First-principles data

r2SCAN gives RbSrAsS4 (space group P21/m) a r2SCAN-calculated gap in the absence of spin-orbit effects of 2.34 eV.
r2SCAN gives LiMg(NH3)2(BH4)3 (space group P63/m) a lithium electric field gradient (V_zz) of 0.00 ×10²¹ V/m², a magnesium electric field gradient (V_zz) of -3.19 ×10²¹ V/m², a η_Q(Mg) of 0.00, a magnitude of the Mg quadrupole coupling constant of 15.4 MHz, a highest Mg NQR frequency of 4.61 MHz and a boron electric field gradient (V_zz) of 0.183 ×10²¹ V/m².
r2SCAN+U+rVV10 gives FeMoCl6 (space group P-31c) an electron affinity (EA) of a single layer of 5.64 eV, a net magnetisation M of the isolated layer of 2 μB per formula unit, a layer height h from lowest to highest nucleus of 2.76 Å, a lattice strain on going from bulk to free-standing monolayer of 0.2 %, a stacking period per layer in the parent crystal of 5.79 Å and a shortest interatomic distance between layers of 3.62 Å.
r2SCAN predicts that PtAsSe (space group P213) has a bare Drude plasma energy of 3.98 eV, a position of the lowest plasmon resonance of 20.56 eV, a solar absorptance α_s (opaque) of 51 %, a visible transmittance T_vis at a film thickness of 10 nm of 31 % and an average interband dielectric loss factor ε″ over the 800–2500 nm band of 23.